## MAX-phase Cr<sub>2</sub>AlC
r2SCANh results
conventional cell volume: 91.28 Å³
number of formula units Z: 2

## WMoTaC3 (P-6)
GGA-PBEsol results
conventional cell volume (Z = 1): 63.38 Å³
volume per atom: 10.56 Å³

## 1T-CoTe<sub>2</sub>
rev-vdW-DF2 results
conventional cell volume (3 atoms): 67.26 Å³

## BaMg2Se3 (Immm)
r2SCAN+rVV10 results
conventional cell volume: 313.3 Å³
number of formula units Z: 2
volume per atom: 26.11 Å³

## ReO3-type WO<sub>3</sub>
MACE-MPA-0 (machine-learned potential) results
conventional cell volume: 57.57 Å³
number of formula units Z: 1
volume per atom: 14.39 Å³

## BaSr5Ga4 (C2/m)
r²SCAN results
conventional cell volume: 719.4 Å³
number of atoms in the cell: 20
volume per atom: 35.97 Å³

## rock salt HgTe
GGA-PBEsol results
conventional cell volume (8 atoms): 216.2 Å³

## Rb<sub>2</sub>U<sub>3</sub>O<sub>9</sub> (Pmmm)
r²SCAN results
conventional cell volume (Z = 1): 246.1 Å³

## La<sub>3</sub>Pd<sub>2</sub>Ge<sub>4</sub> (C2/m)
MACE-MPA-0 (machine-learned potential) results
conventional cell volume: 427.8 Å³
number of formula units Z: 2

## β-PbO2 (P42/mnm)
GGA-PBEsol results
conventional cell volume (Z = 2): 84.46 Å³

## La<sub>2</sub>Ag<sub>2</sub>Zn<sub>15</sub> (R-3m)
r²SCAN results
conventional cell volume (hexagonal axes, 57 atoms): 948.5 Å³

## NbNS (R-3m)
HSE results
conventional cell volume (hexagonal axes, 18 atoms): 308.0 Å³
volume per atom: 17.11 Å³

## AlTaN<sub>2</sub>O (Cc)
GGA-PBE results
conventional cell volume: 331.4 Å³
number of formula units Z: 4

## Ti<sub>2</sub>PtAu (P4/mmm)
r²SCAN results
conventional cell volume: 63.26 Å³
number of atoms in the cell: 4

## Gd2Hf2O7 (Fd-3m)
r²SCAN results
conventional cell volume: 1170 Å³
number of atoms in the cell: 88
volume per atom: 13.29 Å³

## YbSbO<sub>4</sub> (Cmmm)
HSE results
conventional cell volume: 154.9 Å³
number of formula units Z: 2